DFT results

* monoclinic La3Ru2Cu4 (space group C2/m): r2SCAN N(E_F) 0.56 per eV per atom
* L21 Cu2MnAl: r2SCAN N(E_F) 0.30 per eV per atom
* BaCaAg17 (space group R3m): r2SCAN N(E_F) 0.25 per eV per atom
* tetragonal MgMoPd6 (space group P4/mmm): r2SCAN N(E_F) 0.34 per eV per atom
* cubic CoAl2 (space group Fd-3m): r2SCAN N(E_F) 0.50 per eV per atom
* rhombohedral Sc3MgCo8 (space group R3m): r2SCAN N(E_F) 1.07 per eV per atom
* tetragonal Ba8Bi5Te (space group I-4): r²SCAN+rVV10 N(E_F) 0.67 per eV per atom
* hexagonal Ru9Al3B8 (space group P-62m): r2SCAN N(E_F) 0.30 per eV per atom
* Hf6RuAl2 (space group P-62m): r2SCAN N(E_F) 0.92 per eV per atom
* tetragonal NbNi9Ge2 (space group P4/mmm): r2SCAN N(E_F) 0.33 per eV per atom
* LaPtSn (space group P-62m): r2SCAN N(E_F) 0.27 per eV per atom
* monoclinic KEu2F8 (space group C2/m): r2SCAN N(E_F) 0.82 per eV per atom
* trigonal BaLaIn2Sn2 (space group P-3m1): r2SCAN N(E_F) 0.38 per eV per atom
* tetragonal ScHf4Zn5 (space group P4/mmm): r2SCAN N(E_F) 0.47 per eV per atom
* YSc2Pd4Ga (space group R-3m): r2SCAN N(E_F) 0.55 per eV per atom
* Sr2Ag2In (space group C2/c): r2SCAN N(E_F) 0.62 per eV per atom
* monoclinic NiRuSi2 (space group P2_1): r2SCAN N(E_F) 0.10 per eV per atom
* tetragonal ScGeTe (space group P4/nmm): r2SCAN N(E_F) 0.48 per eV per atom
* tetragonal ZrCoAl5 (space group P4/mmm): r2SCAN N(E_F) 0.29 per eV per atom
* orthorhombic Y2ScZrSb2 (space group Immm): r²SCAN+rVV10 N(E_F) 0.76 per eV per atom
* hexagonal Sc3Hf3FeBi2 (space group P-62m): r2SCAN N(E_F) 0.37 per eV per atom
* YPu4O10 (space group I4/m): r²SCAN+U N(E_F) 0.26 per eV per atom
* tetragonal HfZrMo (space group I4mm): r2SCAN N(E_F) 1.08 per eV per atom
* monoclinic Pt2Te3Se (space group C2/m): r²SCAN+rVV10 N(E_F) 0.36 per eV per atom